* Co-Pd-Cu compound CoPdCu6 in Fm-3m, cubic: r2SCAN conventional cell volume 385.0 Å³, number of formula units Z 4
* Al3Cu2NiHf2Sc in Amm2, orthorhombic: r2SCAN conventional cell volume (Z = 2) 287.5 Å³
* thallium indium gallium selenide (Tl4In3GaSe8) in P-42m, tetragonal: PBEsol conventional cell volume (16 atoms) 427.6 Å³, volume per atom 26.72 Å³
* Ca10As2S7 in Cmc21: r2SCAN conventional cell volume (Z = 4) 1868 Å³
* TaCs3S2Se2 in Fmm2, orthorhombic: MACE-MPA-0 (machine-learned potential) conventional cell volume (32 atoms) 1275 Å³
* lithium vanadium tungsten oxide (LiVWO6) in R3, rhombohedral: r²SCAN+rVV10 conventional cell volume (hexagonal axes, Z = 3) 289.2 Å³, volume per atom 10.71 Å³
* Ti-Mo-Al compound Ti2MoAl in P4/mmm, tetragonal: HSE06 conventional cell volume (4 atoms) 63.73 Å³
* Cs2Zn2SbP in Pmmn: PET-OMAD-S (machine-learned potential) conventional cell volume 373.9 Å³, number of formula units Z 2
* ZrWO4 in Pc: PBE conventional cell volume (12 atoms) 135.6 Å³
* niobium molybdenum oxide (NbMoO5) in P4/nmm, tetragonal: AM05 conventional cell volume (14 atoms) 195.8 Å³
* HgI in Cmme: r²SCAN+D3(BJ) (remark: doubtful: it relaxed to a cell whose proportions differ from the given one's by over 8%) conventional cell volume 306.5 Å³, number of atoms in the cell 8, volume per atom 38.32 Å³
* cubic HfB: MACE-MPA-0 (machine-learned potential) conventional cell volume 114.6 Å³, number of formula units Z 4
* calcium uranium fluoride (Ca2UF8) in I4/mmm, tetragonal: r²SCAN+U conventional cell volume (22 atoms) 332.2 Å³
* GaInZnTe2S2 in P1, triclinic: PBEsol conventional cell volume (7 atoms) 184.4 Å³
* CrCoPt2 in P4/mmm: r2SCAN conventional cell volume (Z = 1) 55.76 Å³
* TlBiP2O8 in I-4m2, tetragonal: r2SCAN conventional cell volume (24 atoms) 302.2 Å³
* indium aluminum gallium arsenide (In2AlGa2As5) in P1, triclinic: LDA conventional cell volume 244.8 Å³, number of formula units Z 1, volume per atom 24.48 Å³
* Zr-Ni-Pt-Ga compound Zr3Ni2PtGa3 in P-62m, hexagonal: r2SCAN conventional cell volume (Z = 1) 146.8 Å³
* Sr4TeSe3 in Pmmm, orthorhombic: PBEsol conventional cell volume 250.8 Å³, number of formula units Z 1
* hungchaoite (MgB4O5(OH)4·7H2O): r²SCAN+rVV10 conventional cell volume 637.3 Å³, number of atoms in the cell 78
* Zr8S in P63/mcm: r2SCAN conventional cell volume (18 atoms) 405.4 Å³
* millerite (NiS): optB88-vdW conventional cell volume (hexagonal axes) 251.8 Å³, number of atoms in the cell 18
* Ni-In-Sn compound Ni2InSn3 in Pn-3m, cubic: LDA conventional cell volume 228.1 Å³, number of formula units Z 2
* scandium silver tin sulfide (ScAgSnS4) in Imma, orthorhombic: r2SCAN conventional cell volume 623.4 Å³, number of atoms in the cell 28
* V-Mo compound V5Mo4 in P-3m1, trigonal: PBEsol conventional cell volume (9 atoms) 125.0 Å³, volume per atom 13.89 Å³
* hafnium titanium oxide (HfTiO4) in I-4m2, tetragonal: PBE conventional cell volume 155.2 Å³, number of atoms in the cell 12
* Hf6MoAl in I4/mmm: MACE-MPA-0 (machine-learned potential) conventional cell volume 324.8 Å³, number of atoms in the cell 16
* chromium molybdenum osmium silicide (CrMo2Os6Si3) in Immm, orthorhombic: PBEsol conventional cell volume 324.9 Å³, number of atoms in the cell 24
* Sn3SSe5 in R3: PBE+D3(BJ) conventional cell volume (hexagonal axes) 674.1 Å³, number of atoms in the cell 27
* Ca3Y(BO3)3 in Cm: PBEsol conventional cell volume (32 atoms) 385.3 Å³
* lutetium scandium selenide (LuScSe2) in P-3m1, trigonal: r2SCAN conventional cell volume 342.2 Å³, number of atoms in the cell 16
* Ga3P2Sb in Imm2, orthorhombic: PBEsol conventional cell volume 271.1 Å³, number of formula units Z 2